Computed values

Within DFT (PBE), AlB4N4P (R3m) is found to have a conventional cell volume (hexagonal axes, Z = 3) of 240.6 Å³.
Within MACE-MPA-0 (machine-learned potential), MnCu4ZnInGa (P4/mmm) (remark: doubtful: it relaxed to a cell whose proportions differ from the given one's by over 8%) is found to have a volume of the unit cell (8 atoms) of 113.8 Å³.
Within r2SCAN meta-GGA, Ag<sub>3</sub>F<sub>8</sub> (#2) is found to have a cell volume (11 atoms) of 165.4 Å³.
Within DFT-LDA, Sb<sub>2</sub>Al<sub>2</sub>N<sub>3</sub>P (#156) is found to have a volume of the unit cell of 118.5 Å³ and a number of formula units Z of 1.
K2N3I (P4/mbm) was studied in r2SCAN meta-GGA, where its unit-cell volume equals 283.8 Å³ and its number of atoms in the cell equals 12.
Within PET-OMAD-S (machine-learned potential), MgGeN<sub>2</sub> (magnesium germanium nitride) (#160) is found to have a conventional cell volume (hexagonal axes) of 143.7 Å³ and a number of formula units Z of 3.
Within optB86b-vdW, LiAgB<sub>2</sub>Se<sub>4</sub> (#82) is found to have a volume of the unit cell of 296.0 Å³ and a number of formula units Z of 2.
Np2Zr2O5Se2 (I4/mmm) was studied in r2SCAN meta-GGA, where its conventional cell volume equals 401.7 Å³ and its number of formula units Z equals 2.
K<sub>2</sub>SrMg<sub>2</sub>S<sub>4</sub> (#12) was studied in DFT (PBEsol), where its unit cell volume equals 473.6 Å³ and its number of atoms in the cell equals 18.
Within r2SCAN meta-GGA, ScNiB<sub>2</sub> (#62) is found to have a unit-cell volume (16 atoms) of 164.8 Å³ and a volume per atom of 10.30 Å³.
Within r2SCAN meta-GGA, BaZn (#221) is found to have a conventional cell volume of 67.90 Å³, a number of formula units Z of 1 and a volume per atom of 33.95 Å³.
CrAs<sub>2</sub> (chromium diarsenide) (#187) was studied in DFT-LDA, where its cell volume V equals 48.85 Å³ and its number of formula units Z equals 1.